DFT results

Formula, Symmetry, Case, Method, Result
tetragonal TiNbNi2Si4, "P4mm, No. 99", -, r²SCAN, ρλ along the worst axis 28.0 ×10⁻¹⁶ Ω m²; degree of transport spin polarisation 10 %
monoclinic Y4Zr3O12 (110) surface, "C2/m, No. 12", -, r²SCAN, surface energy per unit area 1.06 J m⁻²
monoclinic Cs3ThNp2Se6, "C2/m, No. 12", -, r2SCAN+rVV10, modulus of the Np atomic spin moment with SO coupling 3.68 μ_B; total m_s (with SOC) 8.63 μB per formula unit
monoclinic Ca2TiVO6, "P21/m, No. 11", -, r2SCAN+U, average volume per atom 11.0 Å3/atom
Au3Ag7, C2/m, -, PET-OMAD-S (machine-learned potential), lowest zone-center optical phonon frequency (negative if imaginary) 60.57 cm^-1
Cr(110) on PbWO4(101) (scheelite structure), -, -, r2SCAN+rVV10, film–substrate separation 1.27 angstrom
monoclinic AgGa4Bi, "C2/m, No. 12", -, r²SCAN, "electron occupation of the 6s subshell per bismuth atom 1.8; bismuth 6s band centre (filled states only, Fermi level at zero) -10.56 eV; electron occupation of the 6p subshell per bismuth atom 3.0; bismuth 6p band centre (filled states only, Fermi level at zero) -2.80 eV"
monoclinic InSnF3, "P21/m, No. 11", -, r2SCAN+rVV10, conduction-band effective mass normal to the (001) plane 0.80 mₑ; electron mass parallel to the a-axis 1.3 mₑ; electron mass parallel to the b-axis 1.5 mₑ
tetragonal YIr2GaSi, "P4/nmm, No. 129", -, r²SCAN, shear modulus G 54.2 GPa; Young's modulus of elasticity 148 GPa; Poisson ratio 0.36; calculated density 11.1 g/cm3; inverse volume compressibility 178 GPa; elastic anisotropy (universal index) 0.47
rhombohedral RbAuF6, "R-3m, No. 166", using the CsAuF6 cell parameters, CAM-B3LYP, calculated bandgap energy 8.06 eV
rhombohedral Ge6SnTe8, "R-3, No. 148", shear strain of +2.25% between the [11-20] and [0001] directions, SCAN+rVV10, calculated bandgap energy 0.00 eV
rhombohedral K3Tl3SnBr8, "R-3m, No. 166", -, r2SCAN+rVV10, formation energy -1.31 eV per atom